Calculated properties

We ran PBEsol on CuN₂Pb₂ (I4/mmm) and found that its cell volume is 165.1 Å³ and its number of formula units Z is 2. When Co₁₁Ir (P6̄2m) is calculated with SevenNet-l3i5 (machine-learned potential), the cell volume is 134.0 Å³ and the number of atoms in the cell is 12. When fcc argon (Fm3̄m) is calculated with SCAN+rVV10, the cell volume is 131.6 Å³ and the number of atoms in the cell is 4. We ran r2SCAN on Be₂Re₃Si₄ (Immm) and found that its cell volume (Z = 2) is 217.6 Å³. When Sr2FeAmO6 (Fm-3m) is calculated with r2SCAN+U, the cell volume (Z = 4) is 544.4 Å³. When Al₄AsNP₂ (Pm) is calculated with HSE06, the cell volume is 143.5 Å³, the number of atoms in the cell is 8 and the volume per atom is 17.94 Å³. When Hf₃Ni₄Tm (Pm) is calculated with r2SCAN, the cell volume (8 atoms) is 132.0 Å³. When Zr3TiSiAl3 (Pm) is calculated with PBE, the cell volume is 145.2 Å³ and the number of formula units Z is 1. When Cd3Pb (Pm-3m) is calculated with MACE-MPA-0 (machine-learned potential), the cell volume is 102.3 Å³ and the number of formula units Z is 1. When C₁₀H₉CdNO₈ (P1̄) is calculated with r2SCAN+rVV10, the cell volume is 562.6 Å³ and the number of formula units Z is 2. We ran r2SCAN on NiSbSn (F4̄3m) and found that its cell volume (Z = 4) is 251.1 Å³. When HfSn3O8 (P-4m2) is calculated with optB88-vdW, the cell volume is 171.1 Å³, the number of atoms in the cell is 12 and the volume per atom is 14.26 Å³. When BaHInSn (P3m1) is calculated with r2SCAN, the cell volume is 107.3 Å³, the number of atoms in the cell is 4 and the volume per atom is 26.83 Å³. We ran LDA on sinoite (disilicon dinitride oxide) and found that its cell volume (20 atoms) is 236.8 Å³ and its volume per atom is 11.84 Å³. We ran Stillinger-Weber (force field) on hexagonal zinc monosulfide and found that its cell volume is 79.00 Å³ and its number of atoms in the cell is 4. When Ag₂CoCu₃Sn₂ (Pm) is calculated with r2SCAN, the cell volume (8 atoms) is 122.8 Å³ and the volume per atom is 15.35 Å³. When SnAs (I4mm) is calculated with r2SCAN+rVV10, the cell volume (4 atoms) is 98.20 Å³. When AlB₂In₃P₃Sb₃ (P31m) is calculated with PET-OMat-S (machine-learned potential), the cell volume (12 atoms) is 289.0 Å³. When AlCuIn₂O₅ (P6̄m2) is calculated with r2SCAN, the cell volume is 108.6 Å³ and the number of atoms in the cell is 9. We ran PBEsol on Rb₂SbScTe₄ (P2/m) and found that its cell volume is 277.9 Å³, its number of formula units Z is 1 and its volume per atom is 34.73 Å³. We ran BEEF-vdW on AgIn2 (Fm-3m) and found that its cell volume is 320.1 Å³, its number of atoms in the cell is 12 and its volume per atom is 26.68 Å³. We ran r2SCAN+rVV10 on C20H20AsF6O4S8 (P-1) and found that its cell volume (Z = 1) is 646.6 Å³ and its volume per atom is 10.96 Å³. When Ga₃Mg (Pm3̄m) is calculated with r2SCAN, the cell volume (Z = 1) is 71.37 Å³. When FePt₄ (I4/m) is calculated with EAM (force field), the cell volume is 141.1 Å³ and the number of formula units Z is 2. We ran r2SCAN on Sr3PbSe4 (Pmmm) and found that its cell volume (8 atoms) is 244.8 Å³. When Cl₃Li₆N (I4/m) is calculated with PET-OMat-S (machine-learned potential), the cell volume is 315.3 Å³ and the number of formula units Z is 2. When corundum-type chromium sesquioxide is calculated with HSE06+D3, the cell volume (hexagonal axes) is 283.5 Å³ and the number of atoms in the cell is 30. When CuIr₂Zn₃ (Cmmm) is calculated with LDA, the cell volume (12 atoms) is 152.8 Å³. When FrInTe₂ (P6₃/mmc) is calculated with MS0, the cell volume (8 atoms) is 309.3 Å³ and the volume per atom is 38.66 Å³. When Cu₂O₃Ru (C2/m) is calculated with r2SCAN, the cell volume (Z = 4) is 267.1 Å³. We ran r2SCAN on AgAsO₆U (P1̄) and found that its cell volume is 293.8 Å³ and its number of formula units Z is 2. We ran r2SCAN on LaFeSi (P-6m2) and found that its cell volume (Z = 1) is 66.75 Å³.